DFT results

monoclinic NiIr3Ge2Si2 in Pm / PBEsol / unit-cell volume 114.3 Å³ / number of atoms in the cell 8
hexagonal PbAgY in P6_3/mmc / rev-vdW-DF2 / volume of the conventional unit cell (6 atoms) 146.2 Å³
orthorhombic AlIr2Mg2 in Immm / PBEsol / volume of the conventional unit cell (10 atoms) 167.0 Å³
rhombohedral ZnBa in R-3m / MS2 / conventional cell volume (hexagonal axes, 12 atoms) 468.5 Å³
monoclinic NpK2I4Cl2 in C2/m / r2SCAN+U / unit cell volume 730.3 Å³ / number of atoms in the cell 18
cubic InCoFeMn in F-43m / PET-OMat-S (machine-learned potential) / unit cell volume 214.6 Å³ / number of formula units Z 4 / volume per atom 13.41 Å³
tetragonal CoFeLiGe in I-4m2 / r2SCAN / conventional cell volume (Z = 2) 95.04 Å³
rhombohedral Ga2Al2Sc3N7 in R3m / MACE-MPA-0 (machine-learned potential) / cell volume (hexagonal axes) 425.0 Å³ / number of atoms in the cell 42
rhombohedral Li5Cl4F in R-3m / HSE06 / volume of the conventional unit cell (hexagonal axes) 448.7 Å³ / number of atoms in the cell 30
tetragonal Tl2AuLa in I4/mmm / r2SCAN+rVV10 / cell volume V 417.0 Å³ / number of atoms in the cell 16
tetragonal PdPt2Cr in P4/mmm / r2SCAN / unit cell volume 58.93 Å³ / number of formula units Z 1 / volume per atom 14.73 Å³
orthorhombic AlAuTe2 in Ibam / r2SCAN+rVV10 / conventional cell volume 468.2 Å³ / number of atoms in the cell 16
fluorite-type CuAl2 / SevenNet-l3i5 (machine-learned potential) / unit cell volume (12 atoms) 194.2 Å³
rhombohedral Hf2NiGeTe5 in R3m / r2SCAN+rVV10 / cell volume (hexagonal axes) 1506 Å³ / number of atoms in the cell 54
monoclinic Ni7PdSi8 in Cm / GFN1-xTB (tight binding) (remark: doubtful: it relaxed to a cell whose proportions differ from the given one's by over 8%) / cell volume V (32 atoms) 453.5 Å³
tetragonal OsCrO6 in P4/mbm / PET-OMat-S (machine-learned potential) / cell volume (Z = 2) 205.5 Å³ / volume per atom 12.85 Å³
orthorhombic AlBe7Li5K8F30 in Pmm2 / r2SCAN+rVV10 / unit cell volume 790.0 Å³ / number of atoms in the cell 51
monoclinic Ga4S3Te3 in C2/m / rVV10 / cell volume 498.1 Å³ / number of formula units Z 2
cubic Pu3KBr8 in Pm-3m / r2SCAN+rVV10 / cell volume 382.2 Å³ / number of atoms in the cell 12
hexagonal SnRh3 in P6_3/mmc / r2SCAN / cell volume V 120.9 Å³ / number of formula units Z 2 / volume per atom 15.11 Å³
tetragonal TiSnPb2O6 in P4/mmm / PET-OMAD-S (machine-learned potential) / volume of the unit cell (10 atoms) 127.9 Å³
tetragonal GaAgZn2Sr in I4mm / PET-MAD-S 1.6 (machine-learned potential) / unit cell volume 209.3 Å³ / number of atoms in the cell 10 / volume per atom 20.93 Å³
rhombohedral TiScN2 in R-3m / r2SCAN / cell volume (hexagonal axes, Z = 3) 124.2 Å³ / volume per atom 10.35 Å³
orthorhombic Ca2MgC3O9 in Pnma / r2SCAN / unit-cell volume (Z = 4) 711.6 Å³